Computed values

1. monoclinic Mg3GaAlN4 (Cc), neutral gallium-site vacancy, 36-atom cell: r2SCAN largest atomic spin magnetic moment 0.398 μ_B